DFT results

Boltzmann equation in the hybrid HSE06, with Al's mass set to 93 run on monoclinic AlNbO4, temperature: 300, grain: 20, mass of: Al, mass: 93.0 finished: relative coherence contribution to the lattice thermal conductivity at room temperature (BTE, HSE06, mass of one element modified) = 2.76 %, four-phonon scattering fraction for heat-carrying phonons at room temperature (BTE, HSE06, one element's mass changed) = 3.3 %, phonon mean free path at 50% cumulative lattice thermal conductivity at room temperature (BTE, HSE06, one element's mass changed) = 72.4 nm, a-axis phonon thermal conductivity κph at room temperature from HSE06 Boltzmann transport with one element's mass artificially changed = 12.48 W m⁻¹ K⁻¹, lattice thermal conductivity along the b axis at room temperature from the Boltzmann transport equation in HSE06 with the atomic mass of one element changed = 16.73 W m⁻¹ K⁻¹, HSE06 phonon thermal conductivity in the c direction at room temperature from the Boltzmann transport equation with the mass of one atomic species changed = 14.05 W m⁻¹ K⁻¹